Calculated properties

[r2SCAN meta-GGA] PdSe3Y4 (No. 65): imaginary part of the interband dielectric function at 0.5 eV = 46, imaginary part of the interband dielectric function at 0.75 eV = 32, imaginary part of the interband dielectric function at 1 eV = 19, imaginary part of the interband dielectric function at 1.25 eV = 12, imaginary part of the interband dielectric function at 1.5 eV = 7.6, imaginary part of the interband dielectric function at 2 eV = 7.2
[r2SCAN meta-GGA] SrNi2Si3 (Cmcm): imaginary part of the interband dielectric function at 0.5 eV = 44, imaginary part of the interband dielectric function at 0.75 eV = 46, imaginary part of the interband dielectric function at 1 eV = 42, imaginary part of the interband dielectric function at 1.25 eV = 33, imaginary part of the interband dielectric function at 1.5 eV = 29, imaginary part of the interband dielectric function at 2 eV = 20
[r2SCAN meta-GGA] Ni4Si3Th2Zn (No. 115): imaginary part of the interband dielectric function at 3 eV = 13, imaginary part of the interband dielectric function at 5 eV = 12
[r2SCAN meta-GGA] AgAu3Ba2Zn4 (No. 115): imaginary part of the interband dielectric function at 0.5 eV = 61, imaginary part of the interband dielectric function at 0.75 eV = 46, imaginary part of the interband dielectric function at 1 eV = 34, imaginary part of the interband dielectric function at 1.25 eV = 25, imaginary part of the interband dielectric function at 1.5 eV = 23, imaginary part of the interband dielectric function at 2 eV = 14
[r2SCAN meta-GGA] ThCuPO (P4/nmm): imaginary part of the interband dielectric function at 0.5 eV = 6.2, imaginary part of the interband dielectric function at 0.75 eV = 4.5, imaginary part of the interband dielectric function at 1 eV = 3.5, imaginary part of the interband dielectric function at 1.25 eV = 2.9, imaginary part of the interband dielectric function at 1.5 eV = 2.5, imaginary part of the interband dielectric function at 2 eV = 10
[r2SCAN meta-GGA] La2CuAu3Si4 (P-4m2): imaginary part of the interband dielectric function at 3 eV = 14, imaginary part of the interband dielectric function at 5 eV = 7.1
[r2SCAN meta-GGA] GeRhRuTa (No. 119): imaginary part of the interband dielectric function at 0.5 eV = 49, imaginary part of the interband dielectric function at 0.75 eV = 36, imaginary part of the interband dielectric function at 1 eV = 25, imaginary part of the interband dielectric function at 1.25 eV = 18, imaginary part of the interband dielectric function at 1.5 eV = 27, imaginary part of the interband dielectric function at 2 eV = 25
[r2SCAN meta-GGA] InOSc3 (No. 63): imaginary part of the interband dielectric function at 3 eV = 8.1, imaginary part of the interband dielectric function at 5 eV = 6.7